Task: estimate the r2SCAN+rVV10 result for Sc3Rh2Ag (P4/mmm).
Answer: volume of the conventional unit cell 105.7 Å³ and number of formula units Z 1

Task: estimate the vdW-DF2 result for orthorhombic MnTi3 (Immm, orthorhombic).
Answer: cell volume (8 atoms) 127.2 Å³

Task: estimate the DFT-r2SCAN result for rhombohedral Ge5Se3Te2 (R-3m, rhombohedral).
Answer: unit cell volume (hexagonal axes, 30 atoms) 716.5 Å³

Q: What does LC-ωPBE give for monoclinic Cu2GeHgS2Te2 (C2, monoclinic)?
A: The unit cell volume (Z = 2) is 368.4 Å³.